Calculated properties

Q: What does DFT (r2SCAN) give for the Pd 3d level in ZrAl3-type Pd3Mg (reference: palladium, in space group 225)?
A: The binding energy from the Fermi level is 335.41 eV, the binding energy shift is 0.33 eV, the initial state part of the shift is -0.13 eV and the screening part of the shift is 0.46 eV.

Q: What does DFT (r2SCAN) give for Nb2Ru5AlSi2 (P4/mbm)?
A: The mean Bader basin volume (Nb) is 13.9 Å³, the mean Bader basin volume (Ru) is 18.5 Å³, the mean Bader basin volume (Al) is 5.6 Å³ and the mean Bader basin volume (Si) is 8.5 Å³.

Q: What does DFT-PBEsol give for intermetallic MgTi3Ru4 (R-3m, no. 166)?
A: The energy of formation is -0.54 eV per atom.

Q: What does DFT (r2SCAN) give for intermetallic CrMn5Ru2 (C2, no. 5)?
A: The net moment is 0.00 μB per atom.

Q: What does r2SCAN+U give for Li3V2O10P2 (P-1, no. 2)?
A: The other spins edge below the valence band top is 2.16 eV and the other spins edge above the conduction band bottom is 1.06 eV.

Task: estimate the DFT (r2SCAN) result for intermetallic La3Ir2Sn7 (Cmmm, no. 65).
Answer: permittivity at 633 nm (ε1) 3.2 and permittivity at 633 nm (ε2) 24

Q: What does Boltzmann equation in the hybrid HSE06, with As's mass set to 28.1 give for RhAs2 (rhodium diarsenide) (P21/c, no. 14) (temperature: 300, grain: 20, mass of: As, mass: 28.1)?
A: The mean lattice thermal conductivity in grains of 20 nm at 300 K by the Boltzmann equation in HSE06, with one element's mass changed is 6.90 W/(m K).

Q: What does DFT (r2SCAN) give for intermetallic Zr2In3 (Fdd2, no. 43)?
A: The energy of formation is -0.39 eV per atom.

Task: estimate the r2SCAN+rVV10 result for a film of Fm-3m MnO (100) on Pmn21 Cu2ZnSiS4 (110).
Answer: work of separation 0.60 J/m², shortest distance across 2.07 Å and interface dipole -0.80 eV

Task: estimate the r2SCAN+rVV10 result for strontium aluminum arsenide (Sr5Al2As6) (Pbam, no. 55) (at 600 K).
Answer: lattice thermal conductivity within one 100 nm grain (a) 1.1 W/(m K), lattice thermal conductivity within one 100 nm grain (b) 0.88 W/(m K) and lattice thermal conductivity within one 100 nm grain (c) 1.5 W/(m K)

Task: estimate the r2SCAN+rVV10 result for amorphous Al28.6Ti9.5O61.9 (remark: a learned potential made the glass).
Answer: Cahill-Pohl minimum thermal conductivity at 300 K 1.4 W/(m K), Cahill-Pohl minimum thermal conductivity at high temperature 1.8 W/(m K), longitudinal speed of sound 7.67 km/s and transverse speed of sound 4.14 km/s

Task: estimate the DFT (r2SCAN) result for chalcopyrite ZnSiSb2.
Answer: powder d 176 pm/V, largest d with pump and harmonic polarised alike 241 pm/V and Miller ratio 0.077 pm/V

Task: estimate the PET-OMat-S (machine-learned potential) result for ZnGePAs (Cc, no. 9).
Answer: energy of formation -0.19 eV per atom

Q: What does DFT (r2SCAN) give for intermetallic Sr2Pd2Sn (C2/c, no. 15)?
A: The elastic constant (C46) is 0.7 GPa.

Q: What does r2SCAN+rVV10 with HSE06 band edges give for a P2/c ZnWO4 (010)/P3221 SiO2 (01-11) junction?
A: The valence offset (film less substrate) is 0.36 eV and the conduction offset (film less substrate) is -3.16 eV.

Q: What does rVV10 give for C2H14F4O5SZr (P-1, no. 2)?
A: The energy of formation is -1.32 eV per atom.